Simulation summary

Task: estimate the DFT-HSE06 result for Zr2Fe2Cu in C2/c.
Answer: unit cell volume (Z = 4) 308.0 Å³

Task: estimate the PET-MAD-S 1.6 (machine-learned potential) result for Ga4Al4As6BiSb in No. 6.
Answer: unit cell volume (Z = 1) 395.8 Å³

Task: estimate the DFT-PBEsol result for MgSi2O5 in No. 63.
Answer: unit cell volume (Z = 4) 304.0 Å³

Q: What does r²SCAN+U give for Sr5La2V2O11 in No. 139?
A: The unit cell volume (Z = 2) is 597.6 Å³.

Task: estimate the DFT-PBEsol result for TiCu in R-3m.
Answer: unit cell volume (hexagonal axes) 83.00 Å³ and number of atoms in the cell 6

Task: estimate the DFT-HSE06 result for Ag2ZnSiS4 in No. 7.
Answer: unit cell volume (16 atoms) 338.6 Å³

Task: estimate the DFT (LDA) result for HfPtS4 in C2/m.
Answer: unit cell volume (Z = 4) 469.4 Å³ and volume per atom 19.56 Å³

Q: What does DFT-r2SCAN give for TiV2C in No. 63?
A: The unit cell volume is 184.2 Å³ and the number of formula units Z is 4.

Q: What does DFT-r2SCAN give for Nb4Sn2CN in No. 164?
A: The unit cell volume is 126.4 Å³, the number of formula units Z is 1 and the volume per atom is 15.80 Å³.

Task: estimate the DFT-r2SCAN result for Nb6WAl in No. 65.
Answer: unit cell volume 278.7 Å³ and number of formula units Z 2

Q: What does DFT-r2SCAN give for HfTiTaNbCN3 in No. 47?
A: The unit cell volume is 86.48 Å³ and the number of atoms in the cell is 8.

Q: What does SevenNet-0 (machine-learned potential) give for LaGe2NbO8 in I-4m2?
A: The unit cell volume is 315.0 Å³ and the number of formula units Z is 2.